First-principles data

Formula, Functional, Interface energy [J/m²]
AlGaN2 (10-10)–La2Sn5 interface, r²SCAN, 1.04